Crystal; Theory; Remark; Hole barrier [eV]
amorphous Al₂O₃/crystalline Ti₃WC₄ interface, with 2 interfacial O atoms per nm²; r2SCAN with HSE06 band edges; "a learned potential made the glass; doubtful"; 2.892